Simulation summary

We ran HSE06 on Pb4SSe3 (space group C2/m) and found that its calculated smallest direct gap is 0.842 eV.